Simulation summary

Y$_{2}$Sc$_{5}$N$_{7}$ (Immm, no. 71), Zr atom occupying an Y lattice site, 1 in 4
functional: PBEsol
mean density of states in a window of roughly ±0.4 eV centred on E$_{F}$: 0.082 states/eV per atom